First-principles data

beta-Si₃N₄ (P6₃/m), defect pair of C substituting for Si and C substituting for Si (CSi–CSi)
functional: HSE06
remark: C_Si–C_Si(-4) may not be converged; shallow levels aren't counted
q_min (most negative stable charge): -4 e